First-principles data

Compound & Space group & Method & Volume of the unit cell (hexagonal axes, 18 atoms) [Å³] \\
\hline
GaSiS & R-3m & DFT-HSE06 & 415.6 \\